r2SCAN+rVV10 gives the (401) surface of Sr7W4O19 (C2/m) a surface energy of 0.94 J/m².

r2SCAN+rVV10 predicts that the (20-23) trigonal K4Hf5O12 surface (P-3m1, no. 164) has a surface energy of 1.30 J/m².

hybrid DFT (HSE06) gives the (10-10) hexagonal InAl2C surface (P6_3/mmc, no. 194) (t_film = 13.5 Å) (remark: doubtful: it includes the strain energy of another functional's geometry) a surface energy of 1.37 J/m².

r2SCAN+U gives the (001) surface of orthorhombic YFeO3 (Pnma) (ending in 2 O over O) a surface energy of 1.49 J/m².

r2SCAN+SOC gives the (101) surface of Ta3WRu2 (P4/mmm) (9.0 Å film) (remark: doubtful: it includes the strain energy of another functional's geometry) a surface energy of 3.29 J/m².

r2SCAN+rVV10 gives the (150) surface of In4P2Te3 (Imm2) a surface energy of 0.59 J/m².

r2SCAN+rVV10 gives the (010) triclinic Tl3GeTe3 surface (P-1, no. 2) a surface energy of 0.32 J/m².

r2SCAN+rVV10 predicts that the (331) antifluorite K2S surface has a surface energy of 0.33 J/m².

DFT (r2SCAN) gives the (100) monoclinic Pb3(PO4)2 surface (C2/c, no. 15) (outermost layer a half layer of Pb, subsurface O) a surface energy of 0.28 J/m².

DFT (r2SCAN) predicts that the (110) surface of LiInSnO4 (Imma) (remark: may be polar) has a surface energy of 1.23 J/m².

r2SCAN+rVV10 predicts that the (001) tetragonal Ag2CuTaTe4 surface (P-42m, no. 111) has a surface energy of 0.48 J/m².

DFT (r2SCAN) gives the (113) surface of MgMnSe2 (P-4m2) a surface energy of 0.66 J/m².

DFT (r2SCAN) predicts that the (10-14) rhombohedral CaAl2As2O7 surface (R32, no. 155) (outermost layer O, subsurface Al, O and O) has a surface energy of 0.98 J/m².

DFT (r2SCAN) gives the (100) orthorhombic VW3N4 surface (Imm2, no. 44) (t_film = 7.1 Å) a surface energy of 2.31 J/m².

DFT (r2SCAN) gives the (101) tetragonal Sr5Cu2O8 surface (I4/mmm, no. 139) (outermost layer a half layer of O, subsurface 2 Sr) a surface energy of 0.90 J/m².

DFT (r2SCAN) gives the (112) surface of TaBO4 (I41/amd) a surface energy of 1.10 J/m².

DFT (r2SCAN) gives the (111) double perovskite Ca2InTaO6 surface a surface energy of 1.38 J/m².

DFT (r2SCAN) gives the (110) cubic DyHg surface (Pm-3m, no. 221) (t_film = 7.8 Å) (remark: doubtful: the cells may be in different spin or electronic states, so their differences needn't come from the stated change) a surface energy of 0.28 J/m².

hybrid DFT (HSE06) gives the (110) monoclinic Pd8Si2S surface (C2/m, no. 12) (t_film = 3.8 Å) (remark: doubtful: it includes the strain energy of another functional's geometry) a surface energy of 1.25 J/m².

DFT (r2SCAN) predicts that the (111) cubic Mn6IrGa surface (Fm-3m, no. 225) has a surface energy of 1.53 J/m².

SevenNet-l3i5 (machine-learned potential) gives the (100) surface of HfMn4As2 (P42/mnm) (3.5 Å film) a surface energy of 1.43 J/m².

DFT (r2SCAN) gives the (110) cubic SmCu4Ag surface (F-43m, no. 216) (outermost layer a half layer of Cu, subsurface SmCu2Ag) a surface energy of 1.54 J/m².

r2SCAN+rVV10 predicts that the (112) tetragonal YTe2 surface (P4/nmm, no. 129) has a surface energy of 0.54 J/m².

optB88-vdW predicts that the (100) tetragonal Nb8Au surface (I4/mmm, no. 139) (t_film = 9.7 Å) (remark: doubtful: it includes the strain energy of another functional's geometry) has a surface energy of 2.87 J/m².